Simulation summary

| crystal | space group | system | functional | remark | result |
|---|---|---|---|---|---|
| Ba2P2TeO9 | P-1 | interstitial O, in the growth that favours it most | r2SCAN with HSE06 band edges | further charges may be stable | formation energy with Fermi level at valence band top (charge 0) 1.06 eV; formation energy with Fermi level at valence band top (charge -2) 6.45 eV |
| W₂O₃(PO₄)₂ | No. 62 | Oᵢ, in the growth that favours it most | r2SCAN with HSE06 band edges | - | formation energy with Fermi level at valence band top (charge +2) -1.02 eV; formation energy with Fermi level at valence band top (charge +1) 0.04 eV; formation energy with Fermi level at valence band top (charge 0) 2.16 eV; formation energy with Fermi level at valence band top (charge -1) 6.41 eV; formation energy with Fermi level at valence band top (charge -2) 8.87 eV |
| InSbSe | Pm | N on Se's site, site 1a at 0.6 0 0.86, in the growth that favours it most | r2SCAN+rVV10 with HSE06 band edges | - | formation energy with Fermi level at valence band top (charge +1) 3.19 eV; formation energy with Fermi level at valence band top (charge 0) 2.75 eV; formation energy with Fermi level at valence band top (charge -1) 3.01 eV |
| As₂Se₃ | No. 2 | Sn_{As}, site 2i at 0.06 0.13 0.16, in the growth that favours it most | r2SCAN+rVV10 with HSE06 band edges | - | formation energy with Fermi level at valence band top (charge +1) 1.32 eV; formation energy with Fermi level at valence band top (charge 0) 1.03 eV; formation energy with Fermi level at valence band top (charge -1) 1.57 eV |
| AgCu₂PS₄ | No. 31 | Mg_{Cu}, in the growth that favours it most | r2SCAN with HSE06 band edges | further charges may be stable | formation energy with Fermi level at valence band top (charge +1) 0.07 eV; formation energy with Fermi level at valence band top (charge 0) 2.08 eV; formation energy with Fermi level at valence band top (charge -1) 4.03 eV |
| MoO₃ | No. 176 | Moᵢ, in equilibrium with the phases into which the crystal would decompose | r2SCAN with HSE06 band edges | further charges may be stable | formation energy with Fermi level at valence band top (charge +6) -5.36 eV; formation energy with Fermi level at valence band top (charge +5) -4.17 eV; formation energy with Fermi level at valence band top (charge +4) -1.90 eV; formation energy with Fermi level at valence band top (charge +3) 0.01 eV; formation energy with Fermi level at valence band top (charge +2) 2.30 eV; formation energy with Fermi level at valence band top (charge +1) 4.49 eV |
| chalcopyrite AgAlS2 | I-42d | interstitial S, in the growth that favours it most | r2SCAN with HSE06 band edges | - | formation energy with Fermi level at valence band top (charge +2) 0.86 eV; formation energy with Fermi level at valence band top (charge +1) 1.06 eV; formation energy with Fermi level at valence band top (charge 0) 1.72 eV; formation energy with Fermi level at valence band top (charge -1) 4.29 eV; formation energy with Fermi level at valence band top (charge -2) 6.62 eV |
| Bi₂WO₄(TeO₃)₂ | No. 15 | Sb_{Te}, in the growth that favours it most | r2SCAN+rVV10 with HSE06 band edges | - | formation energy with Fermi level at valence band top (charge +1) 0.16 eV; formation energy with Fermi level at valence band top (charge -1) 2.87 eV |